{"formula": "Ca2MgSbN", "sg": "P4/mmm, No. 123", "xc": "DFT-r2SCAN", "size of the Mg NMR quadrupolar coupling CQ [MHz]": 23.9, "highest nuclear quadrupole resonance frequency of magnesium [MHz]": 7.17, "electric field gradient Vzz at Sb [×10²¹ V/m²]": -15.6, "asymmetry parameter of the electric field gradient at Sb": 0.00, "size of the Sb NMR quadrupolar coupling CQ [MHz]": 205, "highest nuclear quadrupole resonance frequency of antimony [MHz]": 61.5}
{"formula": "Sr7LaTi6V2N16", "sg": "P4mm, No. 99", "case": "double counting: fixed, bands: pbesol, kelvin: 600", "xc": "PBEsol+DMFT at 600 K with a fixed double counting, paramagnetic", "charge gap of the paramagnetic DMFT solution [eV]": 0.0, "m*/m_DFT from DMFT": 2.45, "DMFT Sommerfeld coefficient per mole of formula units [mJ/(mol K²)]": 46.3, "maximum persistent local magnetic moment along one axis in the paramagnetic state (DMFT) [μ_B]": 0.77, "maximum root-mean-square z component of the instantaneous local moment in DMFT [μ_B]": 1.72}
{"formula": "P63/mmc Ti3AlC2(0001) on Pmc21 ScAlN2(010) [wurtzite (10-10)]", "xc": "r²SCAN+rVV10", "remark": "this method failed a lab check: work of separation", "work per unit area to separate the interface into two free surfaces [J/m2]": 2.32}
{"formula": "ZrPdIn2", "sg": "P4/mmm, No. 123", "xc": "DFT-r2SCAN", "second-order elastic constant C11 [GPa]": 160, "second-order elastic constant C12 [GPa]": 87.0, "second-order elastic constant C13 [GPa]": 98.4, "second-order elastic constant C33 [GPa]": 147, "second-order elastic constant C44 [GPa]": 75.6, "second-order elastic constant C66 [GPa]": 53.4}
{"formula": "monoclinic AlNbO4", "sg": "C2/m", "case": "Mg on Al's site", "xc": "r²SCAN with HSE06 band edges", "remark": "further charges may be stable", "photoluminescence linewidth at 300 K for recombination of a conduction-band electron with the defect in charge state 0 [eV]": 0.69}
{"formula": "Ba3V2S8", "sg": "R-3m, No. 166", "xc": "r²SCAN+SOC", "Seebeck coefficient at zero doping and 900 K with 1/τ(E) ∝ DOS(E) [uV/K]": 762}
{"formula": "Nb2AuGa", "sg": "P4/mmm, No. 123", "xc": "DFT-r2SCAN", "real part of the dielectric function at 633 nm": -1.9, "ε″(633 nm)": 19}
{"formula": "LiYb2F7", "sg": "Cmm2, No. 35", "xc": "DFT-r2SCAN", "atomic volume [A^3/atom]": 16.0}